DFT results

r2SCAN+rVV10 gives a (1 0 1)-oriented surface of C28H28Br2Cd2N4O10 in P-1 (a half-occupied layer of H termination above H, O, H, a half-occupied layer of H and 2 H) a cleavage energy of 20.0 meV Å⁻² and a half the trace of the surface stress tensor (tensile positive) of 0.2 N/m.
r2SCAN+rVV10 gives the (0001) surface of 1T-SnSe2 in P-3m1 (ending in Se over Sn) a cleavage energy of 17.8 meV Å⁻² and a half the trace of the surface stress tensor (tensile positive) of 0.1 N/m.